DFT results

With r²SCAN, we obtain for Y4AuCSb in Cmcm an interband contribution to ε2 at 3 eV of 9.6 and an interband contribution to ε2 at 5 eV of 7.6.